Compound & Symmetry & System & Functional & Result \\
\hline
wurtzite ZnTe & P63mc & holes & PBEsol on HSE06 bands+SOC & drift mobility at 300 K 170 cm²/(V s); weighted mobility at 300 K 49 cm²/(V s); diffusion coefficient at 300 K 4.4 cm²/s; momentum relaxation time at 300 K 49 fs; acoustic branches share of resistance to nearest 5 percent 5; conductivity mass at 300 K 0.50 m_e \\
Mg4SeTe3 & No. 115 & electrons & PBEsol on HSE06 bands+SOC & drift mobility at 300 K (a) 320 cm²/(V s); drift mobility at 300 K (c) 320 cm²/(V s) \\
orthorhombic BeN2Si & - & electrons & PBEsol on HSE06 bands & drift mobility at 300 K (a) 580 cm²/(V s); drift mobility at 300 K (b) 570 cm²/(V s); drift mobility at 300 K (c) 830 cm²/(V s) \\
Ga7AlAs8 & F-43m & holes & PBEsol on HSE06 bands+SOC & drift mobility at 300 K 410 cm²/(V s); weighted mobility at 300 K 210 cm²/(V s); diffusion coefficient at 300 K 11 cm²/s; momentum relaxation time at 300 K 96 fs; acoustic branches share of resistance to nearest 5 percent 20; conductivity mass at 300 K 0.41 m_e \\